{"compound": "calcium dicarbide", "space_group": "I4/mmm", "method": "r2SCAN", "volume of the conventional unit cell [Å³]": 95.56, "number of atoms in the cell": 6, "volume per atom [Å³]": 15.93}
{"compound": "YGaTe2 (yttrium gallium telluride)", "space_group": "P-3m1", "method": "r2SCAN+D4", "cell volume V [Å³]": 127.0, "number of atoms in the cell": 4, "volume per atom [Å³]": 31.74}
{"compound": "Ag2Ti7Mn2O19 (silver titanium manganese oxide)", "space_group": "C2/m", "method": "PBE+U", "volume of the conventional unit cell (Z = 2) [Å³]": 720.0}
{"compound": "intermetallic TiPtAu7", "space_group": "Imm2", "method": "r2SCAN+SOC", "unit cell volume [Å³]": 306.2, "number of atoms in the cell": 18}
{"compound": "TiZrC (titanium zirconium carbide)", "space_group": "R-3m", "method": "PBEsol", "cell volume (hexagonal axes, 18 atoms) [Å³]": 265.7}
{"compound": "KVCl6", "space_group": "R-3", "method": "r2SCAN", "unit cell volume (hexagonal axes, Z = 3) [Å³]": 612.1}
{"compound": "Ti4O5 (titanium oxide)", "space_group": "I4/m", "method": "PET-OMAD-S (machine-learned potential)", "unit cell volume [Å³]": 176.5, "number of formula units Z": 2}
{"compound": "Co3Ni3Ge2Si2", "space_group": "Cm", "method": "PET-OMat-S (machine-learned potential)", "conventional cell volume [Å³]": 249.5, "number of atoms in the cell": 20, "volume per atom [Å³]": 12.48}
{"compound": "intermetallic Ti2PtAl3", "space_group": "R-3m", "method": "HSEsol+SOC", "unit cell volume (hexagonal axes) [Å³]": 273.4, "number of atoms in the cell": 18}
{"compound": "Si3C5", "space_group": "P-43m", "method": "PBE", "unit cell volume [Å³]": 74.14, "number of atoms in the cell": 8}
{"compound": "Nb6Ni7 μ phase", "method": "PBE", "cell volume V (hexagonal axes, 39 atoms) [Å³]": 544.4}
{"compound": "intermetallic NbAl2Mn3", "space_group": "P4/mmm", "method": "r2SCAN", "cell volume V (Z = 1) [Å³]": 89.55}
{"compound": "Cs3RbSe12 (cesium rubidium selenide)", "space_group": "P1", "method": "PET-OMat-S (machine-learned potential)", "unit cell volume [Å³]": 609.4, "number of formula units Z": 1}
{"compound": "RbMnPbF7 (rubidium manganese lead fluoride)", "space_group": "Cmcm", "method": "PBE+U", "cell volume V (40 atoms) [Å³]": 655.2}
{"compound": "1:2 ordered perovskite barium magnesium tantalum oxide", "method": "optB88-vdW", "cell volume (15 atoms) [Å³]": 207.4}
{"compound": "Cd4SnS3Te2", "space_group": "I4mm", "method": "PBE", "unit-cell volume [Å³]": 505.0, "number of formula units Z": 2}
{"compound": "intermetallic LuMn6Sn6", "space_group": "P6/mmm", "method": "r2SCAN", "conventional cell volume (Z = 1) [Å³]": 247.4}
{"compound": "InCrO2", "space_group": "R-3m", "method": "HSE06", "cell volume V (hexagonal axes) [Å³]": 151.1, "number of formula units Z": 3}
{"compound": "BaSr2ZrAl2O9", "space_group": "P-3m1", "method": "HSE06", "unit cell volume (15 atoms) [Å³]": 183.5}
{"compound": "K2VNbO6", "space_group": "P4/mmm", "method": "SevenNet-0 (machine-learned potential)", "unit-cell volume (10 atoms) [Å³]": 124.9}
{"compound": "lawsonite (CaAl2Si2O7(OH)2·H2O)", "space_group": "Cmcm", "method": "r2SCAN+rVV10", "unit cell volume (Z = 4) [Å³]": 668.8}
{"compound": "CSi7", "space_group": "P3m1", "method": "PBEsol", "unit-cell volume (Z = 1) [Å³]": 139.5, "volume per atom [Å³]": 17.44}
{"compound": "C2H8N8O6", "space_group": "P-1", "method": "r2SCAN+rVV10", "cell volume V (Z = 2) [Å³]": 412.3}
{"compound": "MgHg2Pb2S5 (magnesium mercury lead sulfide)", "space_group": "Imm2", "method": "r2SCAN", "volume of the unit cell (Z = 2) [Å³]": 574.0}
{"compound": "Li2TaNbO6 (lithium tantalum niobium oxide)", "space_group": "R-3", "method": "LDA", "unit cell volume (hexagonal axes) [Å³]": 308.6, "number of atoms in the cell": 30, "volume per atom [Å³]": 10.29}
{"compound": "lutetium(III) nitride", "space_group": "Fm-3m", "method": "PET-MAD-S 1.6 (machine-learned potential)", "volume of the unit cell (8 atoms) [Å³]": 104.7}
{"compound": "TaRu3Si2 (tantalum ruthenium silicide)", "space_group": "P4/mmm", "method": "r2SCAN+D3(BJ)", "cell volume V [Å³]": 79.54, "number of formula units Z": 1}
{"compound": "NaNbN2", "space_group": "R-3m", "method": "r2SCAN", "cell volume (hexagonal axes, Z = 3) [Å³]": 142.9, "volume per atom [Å³]": 11.91}
{"compound": "8H-zinc monosulfide", "space_group": "P63mc", "method": "r2SCAN", "cell volume [Å³]": 312.7, "number of formula units Z": 8}
{"compound": "L12 AuPd3", "method": "PBE", "unit cell volume (4 atoms) [Å³]": 63.84, "volume per atom [Å³]": 15.96}
{"compound": "SrCaMn2P4 (strontium calcium manganese phosphide)", "space_group": "Amm2", "method": "r2SCAN", "volume of the conventional unit cell (32 atoms) [Å³]": 659.2}
{"compound": "Rb3LiHf11Te24 (rubidium lithium hafnium telluride)", "space_group": "P-1", "method": "r2SCAN+rVV10", "unit cell volume [Å³]": 2657, "number of atoms in the cell": 78}